First-principles data

* ordered Cd0.5Zn0.5S (I-42d, No. 122), n-type carriers: HSE06+SOC Seebeck coefficient α for a doping density of 1e+18/cm³ at 300 K -280 μV K⁻¹, Seebeck coefficient α for a doping density of 1e+19/cm³ at 300 K -111 μV K⁻¹, Seebeck coefficient α for a doping density of 1e+20/cm³ at 300 K -29 μV K⁻¹
* AgCuHgSnS4 (I-4), holes: HSE06+SOC Seebeck coefficient α for a doping density of 1e+18/cm³ at 300 K 586 μV K⁻¹, Seebeck coefficient α for a doping density of 1e+19/cm³ at 300 K 389 μV K⁻¹, Seebeck coefficient α for a doping density of 1e+20/cm³ at 300 K 204 μV K⁻¹, Seebeck coefficient α for a doping density of 1e+21/cm³ at 300 K 63 μV K⁻¹
* BaLaCuS3 (Pnma, No. 62), n-type carriers: r2SCAN+SOC Seebeck coefficient α for a doping density of 1e+18/cm³ at 300 K -496 μV K⁻¹, Seebeck coefficient α for a doping density of 1e+19/cm³ at 300 K -299 μV K⁻¹, Seebeck coefficient α for a doping density of 1e+20/cm³ at 300 K -120 μV K⁻¹, Seebeck coefficient α for a doping density of 1e+21/cm³ at 300 K -22 μV K⁻¹
* triclinic CaGe2O5, n-type carriers: HSE06+SOC Seebeck coefficient α for a doping density of 1e+18/cm³ at 300 K -361 μV K⁻¹, Seebeck coefficient α for a doping density of 1e+19/cm³ at 300 K -175 μV K⁻¹, Seebeck coefficient α for a doping density of 1e+20/cm³ at 300 K -50 μV K⁻¹
* BaZnB2O5 (C2, No. 5), n-type carriers: HSE06+SOC Seebeck coefficient α for a doping density of 1e+18/cm³ at 300 K -408 μV K⁻¹, Seebeck coefficient α for a doping density of 1e+19/cm³ at 300 K -217 μV K⁻¹, Seebeck coefficient α for a doping density of 1e+20/cm³ at 300 K -71 μV K⁻¹
* YAlTiO5 (Pbam), electrons: r2SCAN+SOC Seebeck coefficient α for a doping density of 1e+18/cm³ at 300 K -578 μV K⁻¹, Seebeck coefficient α for a doping density of 1e+19/cm³ at 300 K -381 μV K⁻¹, Seebeck coefficient α for a doping density of 1e+20/cm³ at 300 K -194 μV K⁻¹, Seebeck coefficient α for a doping density of 1e+21/cm³ at 300 K -59 μV K⁻¹
* calcium tungsten oxide (CaWO4) (I41/a, No. 88), n-type carriers: HSE06+SOC Seebeck coefficient α for a doping density of 1e+18/cm³ at 300 K -658 μV K⁻¹, Seebeck coefficient α for a doping density of 1e+19/cm³ at 300 K -460 μV K⁻¹, Seebeck coefficient α for a doping density of 1e+20/cm³ at 300 K -266 μV K⁻¹, Seebeck coefficient α for a doping density of 1e+21/cm³ at 300 K -109 μV K⁻¹
* Bi(BF4)3 (P63/m, No. 176), n-type carriers: r2SCAN+SOC (remark: The electrons are so heavy that they may hop rather than move in bands, which the calculation assumes) Seebeck coefficient α for a doping density of 1e+18/cm³ at 300 K -770 μV K⁻¹, Seebeck coefficient α for a doping density of 1e+19/cm³ at 300 K -572 μV K⁻¹, Seebeck coefficient α for a doping density of 1e+20/cm³ at 300 K -372 μV K⁻¹, Seebeck coefficient α for a doping density of 1e+21/cm³ at 300 K -168 μV K⁻¹
* InMo3Se3 (P63/m, No. 176), positive charge carriers (holes): HSE06+SOC Seebeck coefficient α for a doping density of 1e+18/cm³ at 300 K 9 μV K⁻¹, Seebeck coefficient α for a doping density of 1e+19/cm³ at 300 K 13 μV K⁻¹, Seebeck coefficient α for a doping density of 1e+20/cm³ at 300 K 17 μV K⁻¹
* NaBa4CuO4(CO3)2 (I-42m, No. 121), positive charge carriers (holes): r2SCAN+SOC Seebeck coefficient α for a doping density of 1e+18/cm³ at 300 K 630 μV K⁻¹, Seebeck coefficient α for a doping density of 1e+19/cm³ at 300 K 432 μV K⁻¹, Seebeck coefficient α for a doping density of 1e+20/cm³ at 300 K 234 μV K⁻¹, Seebeck coefficient α for a doping density of 1e+21/cm³ at 300 K 56 μV K⁻¹
* CoTaTe2 (P3m1, No. 156), n-type carriers: r2SCAN+SOC (remark: The undoped crystal's own electrons and holes change the coefficient by 10 μV/K or more up to 10¹⁹ per cm³ at 600 K and up to 10²⁰ at 900 K, and the second set's often at heavier doping and lower temperature too. Those values, of which some even have their sign reversed, hang on the gap, and on giving electrons and holes the same relaxation time. r2SCAN usually makes a gap too narrow. HSE06 gives these bands a gap of 0.70 eV) Seebeck coefficient α for a doping density of 1e+18/cm³ at 300 K -605 μV K⁻¹, Seebeck coefficient α for a doping density of 1e+19/cm³ at 300 K -410 μV K⁻¹, Seebeck coefficient α for a doping density of 1e+20/cm³ at 300 K -227 μV K⁻¹, Seebeck coefficient α for a doping density of 1e+21/cm³ at 300 K -116 μV K⁻¹
* strontium magnesium molybdate (Sr2MgMoO6) (I4/m, No. 87), positive charge carriers (holes): r2SCAN+SOC Seebeck coefficient α for a doping density of 1e+18/cm³ at 300 K 744 μV K⁻¹, Seebeck coefficient α for a doping density of 1e+19/cm³ at 300 K 545 μV K⁻¹, Seebeck coefficient α for a doping density of 1e+20/cm³ at 300 K 347 μV K⁻¹, Seebeck coefficient α for a doping density of 1e+21/cm³ at 300 K 156 μV K⁻¹
* CaAgBi (P63mc, No. 186), n-type carriers: r2SCAN+SOC (remark: The undoped crystal's own electrons and holes change the coefficient by 10 μV/K or more up to 10²⁰ per cm³ at 300 K, up to 10²⁰ at 600 K and up to 10²¹ at 900 K, and the second set's often at heavier doping and lower temperature too. Those values hang on the overlap, and on giving electrons and holes the same relaxation time. r2SCAN can close a real gap. HSE06 gives these bands no gap) Seebeck coefficient α for a doping density of 1e+18/cm³ at 300 K -45 μV K⁻¹, Seebeck coefficient α for a doping density of 1e+19/cm³ at 300 K -47 μV K⁻¹, Seebeck coefficient α for a doping density of 1e+20/cm³ at 300 K -59 μV K⁻¹, Seebeck coefficient α for a doping density of 1e+21/cm³ at 300 K -54 μV K⁻¹
* hafnium trisulfide (HfS3) (P21/m, No. 11), positive charge carriers (holes): HSE06+SOC Seebeck coefficient α for a doping density of 1e+18/cm³ at 300 K 607 μV K⁻¹, Seebeck coefficient α for a doping density of 1e+19/cm³ at 300 K 410 μV K⁻¹, Seebeck coefficient α for a doping density of 1e+20/cm³ at 300 K 217 μV K⁻¹, Seebeck coefficient α for a doping density of 1e+21/cm³ at 300 K 60 μV K⁻¹
* Ag2SiS3 (P21/c, No. 14), n-type carriers: HSE06+SOC Seebeck coefficient α for a doping density of 1e+18/cm³ at 300 K -326 μV K⁻¹, Seebeck coefficient α for a doping density of 1e+19/cm³ at 300 K -146 μV K⁻¹, Seebeck coefficient α for a doping density of 1e+20/cm³ at 300 K -40 μV K⁻¹
* BaSi2O5 (Pnma), holes: r2SCAN+SOC Seebeck coefficient α for a doping density of 1e+18/cm³ at 300 K 759 μV K⁻¹, Seebeck coefficient α for a doping density of 1e+19/cm³ at 300 K 561 μV K⁻¹, Seebeck coefficient α for a doping density of 1e+20/cm³ at 300 K 364 μV K⁻¹, Seebeck coefficient α for a doping density of 1e+21/cm³ at 300 K 180 μV K⁻¹
* ordered Sc2Te2.5S0.5 (C2/m, No. 12), n-type carriers: r2SCAN+SOC (remark: The undoped crystal's own electrons and holes change the coefficient by 10 μV/K or more up to 10²⁰ per cm³ at 300 K, up to 10²¹ at 600 K and up to 10²¹ at 900 K, and the second set's often at heavier doping and lower temperature too. Those values, of which some even have their sign reversed, hang on the overlap, and on giving electrons and holes the same relaxation time. r2SCAN can close a real gap) Seebeck coefficient α for a doping density of 1e+21/cm³ at 300 K -19 μV K⁻¹
* Ba2Pd(AsO4)2 (C2/m, No. 12), n-type carriers: HSE06+SOC Seebeck coefficient α for a doping density of 1e+18/cm³ at 300 K -704 μV K⁻¹, Seebeck coefficient α for a doping density of 1e+19/cm³ at 300 K -506 μV K⁻¹, Seebeck coefficient α for a doping density of 1e+20/cm³ at 300 K -307 μV K⁻¹, Seebeck coefficient α for a doping density of 1e+21/cm³ at 300 K -103 μV K⁻¹
* Cs3TbF6 (Fm-3m, No. 225), n-type carriers: HSE06 Seebeck coefficient α for a doping density of 1e+18/cm³ at 300 K -399 μV K⁻¹, Seebeck coefficient α for a doping density of 1e+19/cm³ at 300 K -208 μV K⁻¹, Seebeck coefficient α for a doping density of 1e+20/cm³ at 300 K -66 μV K⁻¹
* LiCaGaN2 (P21/c, No. 14), n-type carriers: HSE06+SOC Seebeck coefficient α for a doping density of 1e+18/cm³ at 300 K -334 μV K⁻¹, Seebeck coefficient α for a doping density of 1e+19/cm³ at 300 K -152 μV K⁻¹, Seebeck coefficient α for a doping density of 1e+20/cm³ at 300 K -50 μV K⁻¹, Seebeck coefficient α for a doping density of 1e+21/cm³ at 300 K -47 μV K⁻¹
* Ga2TiO5 (C2/c, No. 15), n-type carriers: HSE06+SOC Seebeck coefficient α for a doping density of 1e+18/cm³ at 300 K -626 μV K⁻¹, Seebeck coefficient α for a doping density of 1e+19/cm³ at 300 K -427 μV K⁻¹, Seebeck coefficient α for a doping density of 1e+20/cm³ at 300 K -230 μV K⁻¹, Seebeck coefficient α for a doping density of 1e+21/cm³ at 300 K -57 μV K⁻¹
* CuGe2P3 (Cc, No. 9), positive charge carriers (holes): HSE06+SOC Seebeck coefficient α for a doping density of 1e+18/cm³ at 300 K 409 μV K⁻¹, Seebeck coefficient α for a doping density of 1e+19/cm³ at 300 K 224 μV K⁻¹, Seebeck coefficient α for a doping density of 1e+20/cm³ at 300 K 92 μV K⁻¹, Seebeck coefficient α for a doping density of 1e+21/cm³ at 300 K 30 μV K⁻¹
* sodium tetrafluoroaurate (NaAuF4) (I4/mcm, No. 140), n-type carriers: r2SCAN+SOC Seebeck coefficient α for a doping density of 1e+18/cm³ at 300 K -754 μV K⁻¹, Seebeck coefficient α for a doping density of 1e+19/cm³ at 300 K -556 μV K⁻¹, Seebeck coefficient α for a doping density of 1e+20/cm³ at 300 K -358 μV K⁻¹, Seebeck coefficient α for a doping density of 1e+21/cm³ at 300 K -164 μV K⁻¹
* barium molybdate (BaMoO4) (I41/amd, No. 141), positive charge carriers (holes): HSE06+SOC Seebeck coefficient α for a doping density of 1e+18/cm³ at 300 K 781 μV K⁻¹, Seebeck coefficient α for a doping density of 1e+19/cm³ at 300 K 583 μV K⁻¹, Seebeck coefficient α for a doping density of 1e+20/cm³ at 300 K 385 μV K⁻¹, Seebeck coefficient α for a doping density of 1e+21/cm³ at 300 K 192 μV K⁻¹